Computed values

Formula; Space group; Functional; Result
HfSnGe2O7; #5; r²SCAN; "electrons per atom (filled shells, Ge 4s) 0.5; band centre from the valence band top (filled shells, Ge 4s) -8.69 eV; electrons per atom (filled shells, Ge 4p) 1.0; band centre from the valence band top (filled shells, Ge 4p) -5.56 eV; electrons per atom (filled shells, O 2p) 5.0; band centre from the valence band top (filled shells, O 2p) -3.82 eV"
(C6H8N4)Cl2; #12; r2SCAN+rVV10; "electrons per atom (filled shells, C 2p) 2.6; band centre from the valence band top (filled shells, C 2p) -5.68 eV; electrons per atom (filled shells, H 1s) 0.6; band centre from the valence band top (filled shells, H 1s) -7.39 eV; electrons per atom (filled shells, N 2p) 3.6; band centre from the valence band top (filled shells, N 2p) -6.75 eV"
La2SnSi2; #127; r²SCAN; "electrons per atom (filled shells, Sn 5p) 2.5; band centre from the Fermi level (filled shells, Sn 5p) -2.68 eV; electrons per atom (filled shells, Si 3p) 2.8; band centre from the Fermi level (filled shells, Si 3p) -2.61 eV"
Sr5Pt2Ga5; C2/m; r²SCAN; "electrons per atom (filled shells, Pt 5d) 9.2; band centre from the Fermi level (filled shells, Pt 5d) -3.34 eV; electrons per atom (filled shells, Ga 4s) 1.6; band centre from the Fermi level (filled shells, Ga 4s) -6.01 eV; electrons per atom (filled shells, Ga 4p) 2.5; band centre from the Fermi level (filled shells, Ga 4p) -1.74 eV"
C10H17Cl3CuN4O; #2; r2SCAN+rVV10; "electrons per atom (filled shells, C 2p) 2.8; band centre from the valence band top (filled shells, C 2p) -5.02 eV; electrons per atom (filled shells, O 2p) 5.0; band centre from the valence band top (filled shells, O 2p) -4.50 eV; electrons per atom (filled shells, Cl 3p) 5.6; band centre from the valence band top (filled shells, Cl 3p) -1.86 eV"
KSr2AcTe4; #10; r2SCAN+rVV10; "electrons per atom (filled shells, K 3p) 6.0; band centre from the valence band top (filled shells, K 3p) -13.08 eV; electrons per atom (filled shells, Ac 6d) 1.8; electrons per atom (filled shells, Ac 5f) 0.4; band centre from the valence band top (filled shells, Ac 5f) -2.10 eV; electrons per atom (filled shells, Te 5s) 1.8"
Ba2ScPd3Sb4; #115; r2SCAN+rVV10; "electrons per atom (filled shells, Ba 5p) 6.0; band centre from the Fermi level (filled shells, Ba 5p) -13.55 eV; electrons per atom (filled shells, Sc 3d) 1.8; band centre from the Fermi level (filled shells, Sc 3d) -1.69 eV; electrons per atom (filled shells, Pd 4d) 9.4; band centre from the Fermi level (filled shells, Pd 4d) -3.00 eV"
Y5Ga2Al; #140; r²SCAN; "electrons per atom (filled shells, Y 4d) 1.9; band centre from the Fermi level (filled shells, Y 4d) -1.52 eV; electrons per atom (filled shells, Ga 4s) 1.1; band centre from the Fermi level (filled shells, Ga 4s) -6.35 eV; electrons per atom (filled shells, Ga 4p) 2.6; band centre from the Fermi level (filled shells, Ga 4p) -1.73 eV"
SrMgGaGe2; #119; r²SCAN; "electrons per atom (filled shells, Ga 4s) 1.2; band centre from the Fermi level (filled shells, Ga 4s) -6.74 eV; electrons per atom (filled shells, Ga 4p) 2.4; band centre from the Fermi level (filled shells, Ga 4p) -3.81 eV; electrons per atom (filled shells, Ge 4s) 1.6; band centre from the Fermi level (filled shells, Ge 4s) -8.36 eV"
NaLuAs2O7; C2; r²SCAN; "electrons per atom (filled shells, As 4p) 1.2; band centre from the valence band top (filled shells, As 4p) -4.44 eV; electrons per atom (filled shells, O 2p) 5.0; band centre from the valence band top (filled shells, O 2p) -2.04 eV"
TaVSn; #107; r²SCAN; "electrons per atom (filled shells, Ta 5d) 4.2; band centre from the Fermi level (filled shells, Ta 5d) -2.22 eV; electrons per atom (filled shells, V 3d) 4.0; band centre from the Fermi level (filled shells, V 3d) -1.61 eV; electrons per atom (filled shells, Sn 5s) 1.3; band centre from the Fermi level (filled shells, Sn 5s) -8.58 eV"
Y2Pt6CuB; #166; r²SCAN; "electrons per atom (filled shells, B 2p) 2.6; band centre from the Fermi level (filled shells, B 2p) -5.25 eV"
BaTl2Sb; P4mm; r2SCAN+rVV10; "electrons per atom (filled shells, Ba 5p) 6.0; band centre from the Fermi level (filled shells, Ba 5p) -14.21 eV; electrons per atom (filled shells, Tl 6s) 1.6; band centre from the Fermi level (filled shells, Tl 6s) -6.14 eV; electrons per atom (filled shells, Tl 6p) 1.7; electrons per atom (filled shells, Sb 5s) 1.7"
Cs3TlAu6S5; #157; r2SCAN+rVV10; "electrons per atom (filled shells, Cs 5p) 6.0; band centre from the valence band top (filled shells, Cs 5p) -8.07 eV; electrons per atom (filled shells, Tl 6s) 1.9; band centre from the valence band top (filled shells, Tl 6s) -3.99 eV; electrons per atom (filled shells, Tl 6p) 1.0; electrons per atom (filled shells, Au 5d) 9.6"
Cu2Pd3O8; #12; r2SCAN+U; "electrons per atom (filled shells, Cu 3d) 9.2; band centre from the valence band top (filled shells, Cu 3d) -4.13 eV; electrons per atom (filled shells, Pd 4d) 7.9; band centre from the valence band top (filled shells, Pd 4d) -4.24 eV; electrons per atom (filled shells, O 2p) 4.9; band centre from the valence band top (filled shells, O 2p) -3.86 eV"
Zr4Bi2Sb; #122; r²SCAN; "electrons per atom (filled shells, Sb 5s) 1.5; band centre from the Fermi level (filled shells, Sb 5s) -10.35 eV; electrons per atom (filled shells, Sb 5p) 3.6; band centre from the Fermi level (filled shells, Sb 5p) -3.70 eV"
RhCu2; #8; r²SCAN; "electrons per atom (filled shells, Rh 4d) 8.4; band centre from the Fermi level (filled shells, Rh 4d) -2.63 eV; electrons per atom (filled shells, Cu 3d) 9.8; band centre from the Fermi level (filled shells, Cu 3d) -2.62 eV"
ScRuGa; #189; r²SCAN; "electrons per atom (filled shells, Ga 4p) 2.3; band centre from the Fermi level (filled shells, Ga 4p) -2.58 eV"
CeBiNpN2; #107; r²SCAN; "electrons per atom (filled shells, Ce 5d) 1.7; band centre from the Fermi level (filled shells, Ce 5d) -3.30 eV; electrons per atom (filled shells, Ce 4f) 1.0; band centre from the Fermi level (filled shells, Ce 4f) -1.45 eV; electrons per atom (filled shells, Bi 6s) 1.7; band centre from the Fermi level (filled shells, Bi 6s) -10.42 eV"
Hf2ON2; #15; r²SCAN; "electrons per atom (filled shells, Hf 5d) 1.9; band centre from the valence band top (filled shells, Hf 5d) -3.29 eV; electrons per atom (filled shells, O 2p) 5.0; band centre from the valence band top (filled shells, O 2p) -3.93 eV; electrons per atom (filled shells, N 2p) 4.2; band centre from the valence band top (filled shells, N 2p) -2.08 eV"
LaScNi10; #47; r²SCAN; "electrons per atom (filled shells, Ni 3d) 8.8; band centre from the Fermi level (filled shells, Ni 3d) -1.99 eV"
Y3Sc; #44; r²SCAN; "electrons per atom (filled shells, Y 4d) 2.1; band centre from the Fermi level (filled shells, Y 4d) -1.00 eV; electrons per atom (filled shells, Sc 3d) 1.7; band centre from the Fermi level (filled shells, Sc 3d) -0.81 eV"
Cr3FeRh4; I4/mmm; r²SCAN; "electrons per atom (filled shells, Cr 3d) 4.9; band centre from the Fermi level (filled shells, Cr 3d) -2.02 eV; electrons per atom (filled shells, Fe 3d) 6.5; band centre from the Fermi level (filled shells, Fe 3d) -3.51 eV; electrons per atom (filled shells, Rh 4d) 8.3; band centre from the Fermi level (filled shells, Rh 4d) -2.84 eV"
C4O8N8Cl4; #14; r2SCAN+rVV10; "electrons per atom (filled shells, Cl 3p) 4.8; band centre from the valence band top (filled shells, Cl 3p) -2.99 eV"
Na2PbSnF6; R3; r²SCAN; "electrons per atom (filled shells, Pb 6s) 1.8; band centre from the valence band top (filled shells, Pb 6s) -5.34 eV; electrons per atom (filled shells, Pb 6p) 0.8; band centre from the valence band top (filled shells, Pb 6p) -3.48 eV; electrons per atom (filled shells, Sn 5s) 1.7; band centre from the valence band top (filled shells, Sn 5s) -2.95 eV"
YbCoGe2; #63; r²SCAN; "electrons per atom (filled shells, Yb 5d) 2.0; band centre from the Fermi level (filled shells, Yb 5d) -4.03 eV; electrons per atom (filled shells, Yb 4f) 13.7; band centre from the Fermi level (filled shells, Yb 4f) -0.35 eV; electrons per atom (filled shells, Co 3d) 8.0; band centre from the Fermi level (filled shells, Co 3d) -1.58 eV"
Zr2Ni2InBi; I-42d; r²SCAN; "electrons per atom (filled shells, Zr 4d) 3.1; band centre from the valence band top (filled shells, Zr 4d) -1.87 eV; electrons per atom (filled shells, Ni 3d) 8.8; band centre from the valence band top (filled shells, Ni 3d) -1.92 eV; electrons per atom (filled shells, In 5s) 1.2; band centre from the valence band top (filled shells, In 5s) -5.81 eV"
RbLaO2; R-3m; r²SCAN; "electrons per atom (filled shells, O 2p) 4.9; band centre from the valence band top (filled shells, O 2p) -0.85 eV"
Y2CoPtAl4; #38; r²SCAN; "electrons per atom (filled shells, Al 3p) 2.3; band centre from the Fermi level (filled shells, Al 3p) -2.89 eV"
La5Si2Sb2; #64; r2SCAN+rVV10; "electrons per atom (filled shells, La 5d) 2.1; band centre from the Fermi level (filled shells, La 5d) -2.00 eV; electrons per atom (filled shells, La 4f) 0.1; band centre from the Fermi level (filled shells, La 4f) -1.59 eV; electrons per atom (filled shells, Si 3p) 2.9; band centre from the Fermi level (filled shells, Si 3p) -2.02 eV"
CaIrZnGe; #160; r²SCAN; "electrons per atom (filled shells, Ge 4p) 3.4; band centre from the Fermi level (filled shells, Ge 4p) -3.53 eV"
Zn(NO3)2·2H2O; P21/c; r2SCAN+rVV10; "electrons per atom (filled shells, Zn 3d) 10; band centre from the valence band top (filled shells, Zn 3d) -4.04 eV; electrons per atom (filled shells, N 2p) 1.8; band centre from the valence band top (filled shells, N 2p) -7.88 eV; electrons per atom (filled shells, H 1s) 0.4; band centre from the valence band top (filled shells, H 1s) -7.12 eV"